Calculated properties

| compound | symmetry | theory | average Bader charge of Sc [e] | average Bader charge of Nb [e] | average Bader charge of Ir [e] | average Bader charge of Sb [e] |
|---|---|---|---|---|---|---|
| ScNbIr2Sb2 | Pmn21 | DFT-r2SCAN | 1.61 | 1.44 | -1.59 | 0.06 |